Calculated properties

Crystal; Symmetry; Functional; Remark; Alloy formation enthalpy from the P63/mmc parent compounds KCuS and NaCuS [meV per atom]
potassium sodium copper sulfide (KNaCu₂S₂); #44; SCAN+rVV10; doubtful: it includes the strain energy of another functional's geometry; 24.59